Computed values

KRbCo4Se4 [Cmmm] | HSE06 (remark: doubtful) | cell volume V 451.7 Å³ | number of atoms in the cell 20 | volume per atom 22.59 Å³